Calculated properties

Calculations on vanadium diselenide (VSe<sub>2</sub>) (space group Cmce, #64) with PBEsol+DMFT yield an electronic specific-heat coefficient γ of 16.272 mJ/(mol K²). Calculations on Pt<sub>2</sub>PdSi (platinum palladium silicide) (space group Cmcm, #63) with r2SCAN yield an energy above the convex hull of 29 meV atom⁻¹, an atomization energy per atom of 5.61 eV per atom, a density of states at the Fermi level of 0.41 per eV per atom, a Sommerfeld parameter γ from the bare DOS at E<sub>F</sub> of 3.88 mJ/(mol K²), a ρ of 14.74 g cm⁻³ and a formation energy with SOC of -0.551 eV per atom. With r2SCAN, we obtain for intermetallic Sr<sub>6</sub>Pd<sub>3</sub>Pt (space group P2<sub>1</sub>/m, #11) an energy above the convex hull of 70 meV atom⁻¹, an atomization energy per atom of 3.41 eV per atom, a density of states at the Fermi level of 0.41 per eV per atom, a Sommerfeld parameter γ from the bare DOS at E<sub>F</sub> of 9.6 mJ/(mol K²), a ρ of 5.25 g cm⁻³ and a formation energy with SOC of -0.518 eV per atom. With r2SCAN+rVV10, we obtain for amorphous Si67Al33 oxynitride with 65% N (remark: a learned potential made the glass) a S<sub>vib</sub> at T = 300 K of 1.36 k_B per atom and a vibrational zero-point energy of 105 meV atom⁻¹.